Calculations on Y3Ir5B2 (P4/mbm) with DFT (r2SCAN) yield a real part of the dielectric function at 633 nm of -0.95 and an ε2 at 633 nm of 24.
Calculations on Nb2V5Mo4 (P-1) with DFT (r2SCAN) yield a real part of the dielectric function at 633 nm of -3.5 and an ε2 at 633 nm of 29.
Calculations on Mg4RhSn2 (Cmmm) with DFT (r2SCAN) yield a real part of the dielectric function at 633 nm of -0.95 and an ε2 at 633 nm of 18.
With DFT (r2SCAN), we obtain for Ni3CuAl2 (Cmmm) a real part of the dielectric function at 633 nm of -7.6 and an ε2 at 633 nm of 16.
Calculations on ScCuZnIn (F-43m) with DFT (r2SCAN) yield a real part of the dielectric function at 633 nm of 6.1 and an ε2 at 633 nm of 31.
With DFT (r2SCAN), we obtain for Mg2Co3Cu (R-3m) a real part of the dielectric function at 633 nm of -8.3 and an ε2 at 633 nm of 16.
With DFT (r2SCAN), we obtain for CaIrAl (Pbcm) a real part of the dielectric function at 633 nm of 0.71 and an ε2 at 633 nm of 18.
With DFT (r2SCAN), we obtain for Sr2RhIr (Amm2) a real part of the dielectric function at 633 nm of 9.4 and an ε2 at 633 nm of 17.
Calculations on Ni4Rh3Cu (I4/mmm) with DFT (r2SCAN) yield a real part of the dielectric function at 633 nm of -17 and an ε2 at 633 nm of 27.
Calculations on Y2PtZn (P21/m) with DFT (r2SCAN) yield a real part of the dielectric function at 633 nm of -7.2 and an ε2 at 633 nm of 12.
With DFT (r2SCAN), we obtain for Sr3Zn2Si3 (Cmcm) a real part of the dielectric function at 633 nm of 6.7 and an ε2 at 633 nm of 14.
Calculations on AgGa4Sn (C2/m) with DFT (r2SCAN) yield a real part of the dielectric function at 633 nm of -31 and an ε2 at 633 nm of 30.
Calculations on Hf8RhCu3 (P4/mmm) with DFT (r2SCAN) yield a real part of the dielectric function at 633 nm of 2.6 and an ε2 at 633 nm of 20.
With DFT (r2SCAN), we obtain for ScMnPdPt (F-43m) a real part of the dielectric function at 633 nm of -4.5 and an ε2 at 633 nm of 8.1.
With DFT (r2SCAN), we obtain for CaAg2Au4Ge (R-3m) a real part of the dielectric function at 633 nm of -15 and an ε2 at 633 nm of 21.
With DFT (r2SCAN), we obtain for Au6SnSb (I4/mmm) a real part of the dielectric function at 633 nm of -13 and an ε2 at 633 nm of 24.
With DFT (r2SCAN), we obtain for YTiRu2 (P4/mmm) a real part of the dielectric function at 633 nm of 9.1 and an ε2 at 633 nm of 25.
Calculations on ScPd9Sb2 (P4/mmm) with DFT (r2SCAN) yield a real part of the dielectric function at 633 nm of 0.21 and an ε2 at 633 nm of 30.
With DFT (r2SCAN), we obtain for CoNi3 (I4/mmm) a real part of the dielectric function at 633 nm of -12 and an ε2 at 633 nm of 26.
Calculations on YScMgCo (P4mm) with DFT (r2SCAN) yield a real part of the dielectric function at 633 nm of 1.4 and an ε2 at 633 nm of 16.
With DFT (r2SCAN), we obtain for LaCuZn (Pnma) a real part of the dielectric function at 633 nm of -8.8 and an ε2 at 633 nm of 16.
With DFT (r2SCAN), we obtain for HfFe4Ir (F-43m) a real part of the dielectric function at 633 nm of -5.2 and an ε2 at 633 nm of 30.
Calculations on Sc8RhIn3 (P63mc) with DFT (r2SCAN) yield a real part of the dielectric function at 633 nm of -0.63 and an ε2 at 633 nm of 19.
Calculations on Nb2BAs (P63/mmc) with DFT (r2SCAN) yield a real part of the dielectric function at 633 nm of 3.4 and an ε2 at 633 nm of 15.